PET-OMat-S (machine-learned potential) predicts that CoGeNiSi in Pm, #6 has a unit cell volume of 101.8 Å³ and a number of formula units Z of 2.

MACE-MPA-0 (machine-learned potential) predicts that Sb2Ba2CuO6 in I4/mmm has a unit cell volume (Z = 2) of 379.4 Å³.

LDA predicts that Zr4N3 in R3m has a unit cell volume (hexagonal axes) of 277.8 Å³ and a number of formula units Z of 3.

r2SCAN predicts that O6Sc2Te in P42/mnm, #136 has a unit cell volume of 212.4 Å³ and a number of formula units Z of 2.

r2SCAN predicts that Ca6GeO8 in Fm-3m, #225 has a unit cell volume (Z = 4) of 830.4 Å³.

r2SCAN predicts that Ca2CdO6Te in R3, #146 has a unit cell volume (hexagonal axes) of 396.0 Å³ and a number of atoms in the cell of 30.

AM05 gives AuPd2CoSn2 in P3m1 a volume of the unit cell (Z = 1) of 96.14 Å³ and a volume per atom of 16.02 Å³.

r²SCAN+D3(BJ) predicts that InTaS2Se2 in Pm has a unit cell volume (Z = 1) of 145.2 Å³.

r²SCAN+SOC predicts that Ga2MoTi3 in Cmmm, #65 has a volume of the conventional unit cell of 187.1 Å³ and a number of atoms in the cell of 12.

PBEsol gives AlFe3H in Pm-3m, #221 a volume of the unit cell of 48.02 Å³ and a number of formula units Z of 1.

EAM (force field) predicts that CoNiPt2 in Cmmm, #65 has a unit cell volume of 102.0 Å³ and a number of formula units Z of 2.

r2SCAN gives Zr3W2 in I4/mmm a cell volume of 198.3 Å³ and a number of atoms in the cell of 10.

HSE12s gives Cu3Li4 in I4/mmm, #139 a unit-cell volume of 208.4 Å³, a number of formula units Z of 2 and a volume per atom of 14.88 Å³.

PBEsol gives Pb3HgSe2Te2 in R-3m a unit cell volume (hexagonal axes) of 701.2 Å³ and a number of formula units Z of 3.

r2SCAN gives GeIO6Rb in P312, #149 a unit cell volume of 141.2 Å³ and a number of formula units Z of 1.

r²SCAN+U predicts that Nb2NiO6 in P42/mnm, #136 has a cell volume V (18 atoms) of 203.8 Å³ and a volume per atom of 11.32 Å³.

r2SCAN gives BiO3Ti in R-3c, #167 a unit cell volume (hexagonal axes, Z = 6) of 362.9 Å³.

r2SCAN gives Li2O16Sc2TeW3 in P2, #3 a unit cell volume (24 atoms) of 272.2 Å³ and a volume per atom of 11.34 Å³.

LDA gives SrMg5P4 in P-3m1 a conventional cell volume of 203.3 Å³, a number of formula units Z of 1 and a volume per atom of 20.33 Å³.

r2SCAN predicts that GeSe8SiZn4 in I-4, #82 has a cell volume V of 659.9 Å³ and a number of atoms in the cell of 28.

HSE06 predicts that AgBa2Cu in R3m, #160 has a cell volume (hexagonal axes) of 483.4 Å³, a number of formula units Z of 3 and a volume per atom of 40.28 Å³.

r2SCAN predicts that DyNi4Si in Cmmm has a unit cell volume of 158.6 Å³, a number of formula units Z of 2 and a volume per atom of 13.22 Å³.

r²SCAN+rVV10 gives Ag16PtIn15Te24Se8 in P1 a volume of the unit cell of 2023 Å³ and a number of formula units Z of 1.

r²SCAN+U predicts that CoF4Zn in C2/c, #15 has a volume of the unit cell (24 atoms) of 261.6 Å³ and a volume per atom of 10.90 Å³.